DFT results

| Compound | Space group | System | Theory | Remark | Result | expt. |
|---|---|---|---|---|---|---|
| SrPb2TeSe2 | Imm2 | - | PET-MAD-S 1.6 (machine-learned potential) | - | maximum zone-centre phonon frequency ω_max of the modelled cell 141.2 1/cm; alloy formation enthalpy from the Immm parent compounds SrPb2Te3 and SrPb2Se3 17.06 meV per atom | - |
| F2O2Pt | No. 2 | - | r²SCAN+rVV10 | without LO-TO splitting | maximum zone-center phonon frequency (no LO-TO splitting) 1035 1/cm | - |
| Ca3Pd6Sn2 | Im-3m | - | r2SCAN | - | stiffness matrix element C11 91.6 GPa; stiffness matrix element C12 53.2 GPa; stiffness matrix element C44 45.0 GPa | - |
| calcium copper sulfide CaCu2S2 | No. 164 | p-type conduction | r²SCAN + SOC | - | maximum S²σ/τ at 300 K for abs(S) ≥ 100 μV/K 15 ×10¹⁰ W/(m K² s) | - |
| intermetallic SrHg3 | No. 194 | - | r2SCAN | - | imaginary part of the interband dielectric function at 3 eV 7.6; imaginary part of the interband dielectric function at 5 eV 3.4 | - |
| defect chalcopyrite zinc thiogallate | - | Al_Zn | HSE06 | further charges may be stable | transition level (+/−) above Ev 3.46 eV; transition level (+/−) below Ec 0.08 eV | - |
| PdPtAuB | R3m | - | r2SCAN | - | B quadrupolar coupling constant CQ (absolute value) 0.759 MHz; highest pure quadrupole resonance frequency of boron 0.379 MHz | - |
| Ag5F2O4Se | No. 38 | - | r2SCAN | - | Ag 4d orbital occupancy per atom 9.9; normalized first moment of the occupied Ag 4d projected density of states about EF -3.43 eV; Se 4p orbital occupancy per atom 1.5; normalized first moment of the occupied Se 4p projected density of states about EF -8.77 eV; O 2p orbital occupancy per atom 4.7; normalized first moment of the occupied O 2p projected density of states about EF -5.75 eV | - |
| AlBa3ClSe4 | No. 62 | - | r²SCAN+rVV10 | - | E_hull 0.0 meV per atom; cohesive energy per atom 4.69 eV per atom; theoretical density 4.81 g/cc | - |
| Al3NO3 | No. 166 | - | r2SCAN | - | shear elastic modulus 150 GPa; Young's modulus 370 GPa | Al3NO3 (spinel, Fd-3m): Young's modulus = 330 GPa (298 K) |
| Ga3PSe3 | No. 31 | at T = 600 K | r2SCAN | - | percentage ratio of third-order to harmonic forces under classical thermal sampling 24; percent 4-phonon contribution to τ⁻¹ of heat-carrying phonons 22; percentage of κ_lat carried by phonon coherences 4 | - |
| intermetallic MoAl2 | No. 65 | - | PET-OMat-S (machine-learned potential) | - | min. optical phonon freq. at Γ (imag. as negative) 149.6 1/cm | - |
| titanium iron ruthenium silicide TiFeRuSi | No. 216 | B_Si | r²SCAN with HSE06 band edges | - | acceptor level (0/−) above Ev 0.00 eV; acceptor level (0/−) below Ec 1.37 eV | - |
| Co2B on top of GaN (000-1) | - | - | r²SCAN with HSE06 band edges | this method failed its lab check | ΦBn 0.66 eV; ΦBp 2.49 eV | - |
| Nb0.5Ti0.5O1.37N0.59 gate dielectric on GaN | - | - | r²SCAN with hybrid band edges | a learned potential made the glass | VBO (GaN − Nb0.5Ti0.5O1.37N0.59) -0.17 eV | - |
| molybdenum(III) metaphosphate | No. 9 | - | r²SCAN+U | - | net spin moment 0.23 Bohr magnetons per atom | - |